VNb4Li3O12 in P1, No. 1 was studied in r2SCAN+U, where its Bader volume averaged over Li sites equals 3.1 Å^3, its Bader volume averaged over Nb sites equals 9.3 Å^3, its Bader volume averaged over V sites equals 9.3 Å^3 and its Bader volume averaged over O sites equals 13.2 Å^3.
Rh4RuZr5 in P4/mmm, No. 123 was studied in DFT (r2SCAN), where its Bader volume averaged over Zr sites equals 13.5 Å^3, its Bader volume averaged over Ru sites equals 21.8 Å^3 and its Bader volume averaged over Rh sites equals 21.7 Å^3.
Within r2SCAN+rVV10, BiK4H in Cmcm, No. 63 is found to have a Bader volume averaged over K sites of 26.0 Å^3, a Bader volume averaged over Bi sites of 84.5 Å^3 and a Bader volume averaged over H sites of 18.3 Å^3.
Within DFT (r2SCAN), Ni6GeB2 in Immm is found to have a Bader volume averaged over Ni sites of 10.2 Å^3, a Bader volume averaged over Ge sites of 12.0 Å^3 and a Bader volume averaged over B sites of 6.9 Å^3.
Within DFT (r2SCAN), TaVMo2 in Pmma is found to have a Bader volume averaged over Ta sites of 15.3 Å^3, a Bader volume averaged over V sites of 11.0 Å^3 and a Bader volume averaged over Mo sites of 17.9 Å^3.
Within DFT (r2SCAN), Au2Pd7Sr3 in R-3m, No. 166 is found to have a Bader volume averaged over Sr sites of 18.0 Å^3, a Bader volume averaged over Pd sites of 20.4 Å^3 and a Bader volume averaged over Au sites of 21.1 Å^3.
Within DFT (r2SCAN), GaRuZr in P-62m, No. 189 is found to have a Bader volume averaged over Zr sites of 13.7 Å^3, a Bader volume averaged over Ru sites of 21.0 Å^3 and a Bader volume averaged over Ga sites of 15.7 Å^3.
In2RhYb in Cmcm, No. 63 was studied in DFT (r2SCAN), where its Bader volume averaged over Yb sites equals 17.2 Å^3, its Bader volume averaged over Rh sites equals 23.1 Å^3 and its Bader volume averaged over In sites equals 23.2 Å^3.